At the MS0 level, NiPt₂Co [#123] (remark: doubtful: the cell isn't fully relaxed) shows a conventional cell volume of 52.28 Å³, a number of formula units Z of 1 and a volume per atom of 13.07 Å³.
At the PBE+D2 level, carbon [#166] shows a conventional cell volume (hexagonal axes, 12 atoms) of 105.3 Å³ and a volume per atom of 8.771 Å³.
According to r²SCAN+rVV10, SnP₂S₆ [#146] has a conventional cell volume (hexagonal axes, Z = 3) of 610.7 Å³.
According to r²SCAN, GaAlIn₃P₅ [#20] has a conventional cell volume (40 atoms) of 938.5 Å³ and a volume per atom of 23.46 Å³.
At the PET-MAD-S 1.6 (machine-learned potential) level, Mg₂KCsF₆ [#225] shows a conventional cell volume (40 atoms) of 550.4 Å³.
At the PET-MAD-S 1.6 (machine-learned potential) level, In2Al3As4Bi [I-4m2] shows a conventional cell volume of 535.9 Å³, a number of atoms in the cell of 20 and a volume per atom of 26.80 Å³.
At the r²SCAN+D4 level, InCdMg [#216] shows a conventional cell volume of 295.8 Å³ and a number of formula units Z of 4.
At the PET-OMat-S (machine-learned potential) level, Al₃Au₅PdZr₃ [#44] shows a conventional cell volume (Z = 2) of 434.5 Å³.
According to HSE06+D3(BJ), V₄Te₇Se [#156] has a conventional cell volume of 275.8 Å³, a number of atoms in the cell of 12 and a volume per atom of 22.98 Å³.
According to PBEsol, RbOs2O6 [Fd-3m] has a conventional cell volume (72 atoms) of 1045 Å³.
At the GFN1-xTB (tight binding) level, Bi₄Se₇S [#8] shows a conventional cell volume of 556.6 Å³ and a number of formula units Z of 2.
According to PET-OMat-S (machine-learned potential), V₂TiGe₂ [#127] has a conventional cell volume (Z = 2) of 148.2 Å³.
According to r²SCAN+SOC, VNbTiN₃ [#8] has a conventional cell volume of 116.6 Å³ and a number of formula units Z of 2.
At the r²SCAN level, GaAlLi₂Te₄ [#7] shows a conventional cell volume of 481.1 Å³ and a number of formula units Z of 2.
At the r²SCAN+rVV10 level, VSCl [#109] shows a conventional cell volume (12 atoms) of 249.6 Å³.
At the PBE+D3(BJ) level, B2NAs [P-4m2] shows a conventional cell volume (4 atoms) of 37.82 Å³.
According to MACE-MPA-0+D3(BJ) (machine-learned potential), GaTlCu₂Se₄ [#121] has a conventional cell volume (16 atoms) of 376.0 Å³ and a volume per atom of 23.50 Å³.
According to r²SCAN, Al₂Cu₄MnMg [#123] has a conventional cell volume (8 atoms) of 106.9 Å³.
At the r²SCAN+rVV10 level, Sr4SmAsS4 [I4/m] shows a conventional cell volume of 541.6 Å³ and a number of formula units Z of 2.
According to r²SCAN+rVV10, V4SiSe4 [Pbam] has a conventional cell volume of 709.9 Å³, a number of atoms in the cell of 36 and a volume per atom of 19.72 Å³.
According to r²SCAN, NpPdSrO₆ [#163] has a conventional cell volume (Z = 2) of 268.7 Å³.
According to PBEsol, Re₂AuNaO₈ [#82] has a conventional cell volume of 328.1 Å³ and a number of atoms in the cell of 24.
According to PBE, zincblende magnesium selenide has a conventional cell volume (8 atoms) of 215.1 Å³.
According to PBEsol, CuCd2GaSe4 [I-4] has a conventional cell volume of 393.0 Å³, a number of atoms in the cell of 16 and a volume per atom of 24.56 Å³.
At the r²SCAN level, AlZnZr₂ [#139] shows a conventional cell volume (Z = 2) of 150.4 Å³.
According to LAK, Cd₂SSe [#156] has a conventional cell volume of 113.8 Å³ and a number of formula units Z of 1.
According to HSE06, cubic perovskite strontium metasilicate has a conventional cell volume of 48.60 Å³, a number of atoms in the cell of 5 and a volume per atom of 9.720 Å³.
According to LDA, In₄NP₃ [#156] has a conventional cell volume of 176.5 Å³ and a number of formula units Z of 1.
At the PBE level, Na₂Cs₄Se₃ [#63] shows a conventional cell volume (Z = 4) of 1581 Å³.
According to PBEsol, Nb₂W₂Si₇Ge [#107] has a conventional cell volume (24 atoms) of 337.3 Å³.
According to PBEsol, CuPt-ordered AlGaAs₂ has a conventional cell volume (hexagonal axes, 12 atoms) of 279.9 Å³.
According to SevenNet-l3i5 (machine-learned potential), AlGa₂Sc₂N₅ [#119] has a conventional cell volume of 253.9 Å³ and a number of formula units Z of 2.